Computed values

## pyrite-type gold diantimonide
PBEsol+SOC results
superconducting gap Δ: 0.046 meV
London length λL: 51 nm
superconducting coherence length: 2300 nm
electronic specific heat coefficient γ including electron-phonon enhancement: 4.0 mJ/(K² mol of formula units)
spin-summed Fermi-level DOS: 0.39 per eV per atom
unscreened plasma frequency: 4.7 eV

## CsCl-type LiAg
DFT (r2SCAN) results
superconducting gap Δ: 0.023 meV
London length λL: 30 nm
superconducting coherence length: 7400 nm
electronic specific heat coefficient γ including electron-phonon enhancement: 1.8 mJ/(K² mol of formula units)
spin-summed Fermi-level DOS: 0.27 per eV per atom
unscreened plasma frequency: 7.7 eV

## CrB-type HfAl (Cmcm)
PBEsol+SOC results
superconducting gap Δ: 0.073 meV
London length λL: 52 nm
superconducting coherence length: 1000 nm
electronic specific heat coefficient γ including electron-phonon enhancement: 3.7 mJ/(K² mol of formula units)
spin-summed Fermi-level DOS: 0.55 per eV per atom
unscreened plasma frequency: 4.6 eV

## hexagonal YPtP (P-6m2)
PBEsol+SOC results
superconducting gap Δ: 0.10 meV
London length λL: 56 nm
superconducting coherence length: 810 nm
electronic specific heat coefficient γ including electron-phonon enhancement: 4.1 mJ/(K² mol of formula units)
spin-summed Fermi-level DOS: 0.40 per eV per atom
unscreened plasma frequency: 4.3 eV